Computed values

MnFeBr4 (P2_12_12) | r2SCAN+U+rVV10 | largest altermagnetic splitting: 0.33 eV | mean altermagnetic splitting: 0.046 eV | lead of the best altermagnetic order over the best other: 6.0 meV per magnetic atom
ZnCrF5 (C2/c) | r²SCAN | largest altermagnetic splitting: 0.07 eV | mean altermagnetic splitting: 0.014 eV | lead of the best altermagnetic order over the best other: 0.0 meV per magnetic atom
FeI3 (R-3c) | r2SCAN+U | largest altermagnetic splitting: 0.24 eV | mean altermagnetic splitting: 0.035 eV | lead of the best altermagnetic order over the best other: 27.3 meV per magnetic atom
CrBrF2 (I4_1/amd) | r2SCAN+U | largest altermagnetic splitting: 0.29 eV | mean altermagnetic splitting: 0.040 eV | lead of the best altermagnetic order over the best other: 21.1 meV per magnetic atom
CoF3 (P42/mnm) | r2SCAN+U | largest altermagnetic splitting: 0.23 eV | mean altermagnetic splitting: 0.038 eV | lead of the best altermagnetic order over the best other: 11.1 meV per magnetic atom
Ba2MnFeO5 (Aem2) | r²SCAN | largest altermagnetic splitting: 0.13 eV | mean altermagnetic splitting: 0.015 eV | lead of the best altermagnetic order over the best other: 13.7 meV per magnetic atom
ZnCoSnSe4 (I-42m) | r²SCAN | largest altermagnetic splitting: 0.38 eV | mean altermagnetic splitting: 0.090 eV | lead of the best altermagnetic order over the best other: 0.0 meV per magnetic atom
orthorhombic perovskite LaCrO3 | r²SCAN | largest altermagnetic splitting: 0.10 eV | mean altermagnetic splitting: 0.013 eV | lead of the best altermagnetic order over the best other: 11.2 meV per magnetic atom
BeFeF5 (C2/c) | r2SCAN+U | largest altermagnetic splitting: 0.12 eV | mean altermagnetic splitting: 0.027 eV | lead of the best altermagnetic order over the best other: 0.1 meV per magnetic atom
V2SbO6 (P4_2/mnm) | r2SCAN+U | largest altermagnetic splitting: 0.13 eV | mean altermagnetic splitting: 0.026 eV | lead of the best altermagnetic order over the best other: 0.6 meV per magnetic atom
LiFeO2 (Pnnm) | r2SCAN+U | largest altermagnetic splitting: 0.62 eV | mean altermagnetic splitting: 0.135 eV | lead of the best altermagnetic order over the best other: 88.6 meV per magnetic atom
HgVO3 (Pnma) | r2SCAN+U | largest altermagnetic splitting: 0.10 eV | mean altermagnetic splitting: 0.022 eV | lead of the best altermagnetic order over the best other: 3.9 meV per magnetic atom
NiMn2S3 (P6_322) | r2SCAN+rVV10 | largest altermagnetic splitting: 0.49 eV | mean altermagnetic splitting: 0.078 eV | lead of the best altermagnetic order over the best other: 35.0 meV per magnetic atom